DFT results

Si<sub>2</sub>C<sub>3</sub> in C2/m was studied in evGW0@r2SCAN, where its calculated smallest direct gap equals 2.351 eV.